1. Zn4Se2STe (space group #6): PBE0 unit cell volume (8 atoms) 189.3 Å³